First-principles data

Q: What does r²SCAN give for MgO5Sb2 (P-1, triclinic)?
A: The cell volume is 265.8 Å³, the number of formula units Z is 2 and the volume per atom is 16.61 Å³.

Q: What does TM give for Cu2Sc2Sn (P4/mbm, tetragonal) (remark: doubtful: the cell isn't fully relaxed)?
A: The cell volume is 174.7 Å³, the number of formula units Z is 2 and the volume per atom is 17.47 Å³.

Q: What does PET-OMat-S+D3(BJ) (machine-learned potential) give for SSe2Sr3 (P-6m2, hexagonal)?
A: The cell volume is 349.4 Å³ and the number of formula units Z is 2.

Q: What does PBE+U give for Ga3GdOs (Pm-3m, cubic)?
A: The cell volume (Z = 3) is 271.5 Å³.

Task: estimate the PET-OMat-S (machine-learned potential) result for HgTe2Zn (R-3m, rhombohedral).
Answer: cell volume (hexagonal axes) 321.9 Å³ and number of atoms in the cell 12

Task: estimate the GGA-PBE result for barium hexaboride (Pm-3m, cubic).
Answer: cell volume 77.90 Å³ and number of formula units Z 1

Task: estimate the PET-OMAD-S (machine-learned potential) result for CuPt-type As2GaIn.
Answer: cell volume (hexagonal axes) 306.2 Å³, number of formula units Z 3 and volume per atom 25.52 Å³

Task: estimate the HISS result for Mg3O4V (Cmmm, orthorhombic) (remark: not the ground state).
Answer: cell volume 151.2 Å³ and number of atoms in the cell 16

Q: What does r²SCAN+rVV10 give for K2AgBi (Cmcm)?
A: The cell volume is 555.8 Å³, the number of formula units Z is 4 and the volume per atom is 34.74 Å³.

Task: estimate the MACE-MPA-0 (machine-learned potential) result for MgCdAlGa3Se8 (R3m).
Answer: cell volume (hexagonal axes) 987.9 Å³ and number of atoms in the cell 42

Task: estimate the r²SCAN result for CuGaPb2 (I4/mcm, tetragonal).
Answer: cell volume (32 atoms) 726.4 Å³

Q: What does LDA give for NbO8Sr3Ta (R3m, rhombohedral)?
A: The cell volume (hexagonal axes) is 576.8 Å³, the number of atoms in the cell is 39 and the volume per atom is 14.79 Å³.

Task: estimate the LDA result for HfMgN2 (I41/amd, tetragonal).
Answer: cell volume 173.0 Å³ and number of atoms in the cell 16

Q: What does r²SCAN+rVV10 give for F7H2Mg2Tl (Amm2, orthorhombic)?
A: The cell volume is 298.8 Å³ and the number of formula units Z is 2.

Task: estimate the SevenNet-l3i5 (machine-learned potential) result for AlGaNP (P3m1, trigonal).
Answer: cell volume 121.0 Å³ and number of atoms in the cell 8

Q: What does PET-OMAD-S (machine-learned potential) give for Cd3SeSnTe3 (R3m, rhombohedral)?
A: The cell volume (hexagonal axes) is 831.2 Å³, the number of formula units Z is 3 and the volume per atom is 34.63 Å³.